First-principles data

Compound & Symmetry & Theory & Remark & Result \\
\hline
EuMn₂P₂ (europium manganese phosphide) & #164 & DFT (PBEsol) & - & lowest ω_opt(Γ) (< 0 if imaginary) 140.8 cm-1 \\
La₂NiGa₁₀ intermetallic & #139 & r2SCAN meta-GGA & - & bulk modulus B0 81 GPa \\
crystalline Hf₃ScN₄/amorphous ZrO₂, interfacial oxygen 2 nm⁻² & - & r2SCAN meta-GGA & a learned potential made the glass; this method failed its lab check & WF_eff 3.712 eV \\
LaNi3In2 & P-62m & r2SCAN meta-GGA & the magnetic order is undecided & site magnetic moment (max.) 0.23 μ_B; spontaneous magnetization 0.05 T; magnitude of the spin polarisation of the Fermi-level density of states 4 %; energy change from FM to the most stable non-FM ordering 3 meV per magnetic atom \\